{"formula": "La4Se3SAt4", "sg": "Cm", "xc": "r2SCAN+rVV10+SOC", "remark": "doubtful: it includes the strain energy of another functional's geometry", "ΔH_mix relative to LaSAt (R-3m) and LaSeAt (R-3m) [meV per atom]": 4.829}